First-principles data

Mo1 Se6 V2 (P$\bar{1}$, no. 2) (P-1 order) was studied in HSE06+D3(BJ) (remark: doubtful: it includes the strain energy of another functional's geometry), where its energy relative to the C2/m ordering equals 30.59 meV atom⁻¹.